First-principles data

Compound; Space group; Theory; Formation enthalpy [eV per atom]
Bi2CuCoO6; P21/c, no. 14; r²SCAN+U+rVV10; -1.16
Bi3O4Cl; C2/c, no. 15; DFT (r2SCAN); -1.35
CrPd12Sb3; P4/mmm, no. 123; DFT (r2SCAN); -0.32
Cs3K(SO4)Te; Pmc21, no. 26; hybrid DFT (HSE06); -1.69
UNiSn; F-43m, no. 216; DFT (r2SCAN); -0.37
InGaAs2; Pmc21, no. 26; PET-MAD-S 1.6 (machine-learned potential); -0.39
CsAu2PSe4; I222, no. 23; r²SCAN+rVV10; -0.42
Ta2Ga3; C2/m, no. 12; DFT (r2SCAN); -0.18
Ir2Ni4Al2C; P4/mmm, no. 123; MACE-MPA-0 (machine-learned potential); -0.37
TiTa3Nb2C3; P3m1, no. 156; DFT (LDA); -0.62
SrPdGe3; I4mm, no. 107; DFT (r2SCAN); -0.56
Na2ZrSb2Se6; C2/m, no. 12; r²SCAN+rVV10; -0.96
MgGa2S4 (magnesium gallium sulfide); C2/c, no. 15; r²SCAN0; -1.16
Au3GaSn; P21/m, no. 11; DFT (r2SCAN); -0.10
Li2HgSnTe4; I-42m; DFT (r2SCAN); -0.58
AcSiI; P-3m1, no. 164; r²SCAN+rVV10; -1.21